Q: What does r2SCAN give for double perovskite YSr2SbO6?
A: The axial strain εa (%) at a volume strain of 1% is 0.32, the per cent change in b-axis length for a unit-cell volume change of 1 per cent is 0.35 and the Δc/c0 in percent at a ΔV/V0 of 1% is 0.33.

Q: What does r2SCAN give for Ti4C3N in R-3m, No. 166?
A: The axial strain εa (%) at a volume strain of 1% is 0.33 and the Δc/c0 in percent at a ΔV/V0 of 1% is 0.33.

Task: estimate the r2SCAN result for CuGeON in Pmc2_1, No. 26.
Answer: axial strain εa (%) at a volume strain of 1% 0.22, per cent change in b-axis length for a unit-cell volume change of 1 per cent 0.16 and Δc/c0 in percent at a ΔV/V0 of 1% 0.62

Q: What does r²SCAN+rVV10 give for potassium bicarbonate in P2_1/c, No. 14?
A: The axial strain εa (%) at a volume strain of 1% is 0.33, the per cent change in b-axis length for a unit-cell volume change of 1 per cent is 0.26 and the Δc/c0 in percent at a ΔV/V0 of 1% is 0.25.

Q: What does r2SCAN give for Li2BH6N in R-3, No. 148?
A: The axial strain εa (%) at a volume strain of 1% is 0.16 and the Δc/c0 in percent at a ΔV/V0 of 1% is 0.67.

Q: What does r2SCAN give for Sn2Ta in Fddd, No. 70 (remark: In frozen waves, with the same functional and other k-points, the mode nearest to the one at 37 cm⁻¹ lies at 51, so that frequency is doubtful)?
A: The axial strain εa (%) at a volume strain of 1% is 0.37, the per cent change in b-axis length for a unit-cell volume change of 1 per cent is 0.29 and the Δc/c0 in percent at a ΔV/V0 of 1% is 0.34.

Q: What does r²SCAN+rVV10 give for HgCd2Se2S in Cmc21?
A: The axial strain εa (%) at a volume strain of 1% is 0.35, the per cent change in b-axis length for a unit-cell volume change of 1 per cent is 0.35 and the Δc/c0 in percent at a ΔV/V0 of 1% is 0.30.

Task: estimate the r2SCAN result for HfAgYS4 in Imma, No. 74.
Answer: axial strain εa (%) at a volume strain of 1% 0.34, per cent change in b-axis length for a unit-cell volume change of 1 per cent 0.32 and Δc/c0 in percent at a ΔV/V0 of 1% 0.34

Q: What does r2SCAN give for Ta2AlO6 in P4_2/mnm, No. 136?
A: The axial strain εa (%) at a volume strain of 1% is 0.36 and the Δc/c0 in percent at a ΔV/V0 of 1% is 0.28.